Within r²SCAN, monoclinic PdLiCs2F6 in C2/m is found to have an energy above the ground-state hull of 47 meV per atom, a cohesion energy of 3.72 eV/atom and a crystallographic density Dx of 4.67 g/cc.
tetragonal PdRb2H4 in P42/mnm was studied in r²SCAN, where its energy above the ground-state hull equals 0.0 meV per atom, its cohesion energy equals 2.48 eV/atom and its crystallographic density Dx equals 3.17 g/cc.